First-principles data

- cadmium oxyorthosilicate [P4/nmm], electrons: HSE06+SOC Seebeck coefficient (1e+18 cm⁻³ doping, 900 K) -480 μV/K, Seebeck coefficient (1e+19 cm⁻³ doping, 900 K) -286 μV/K, Seebeck coefficient (1e+20 cm⁻³ doping, 900 K) -116 μV/K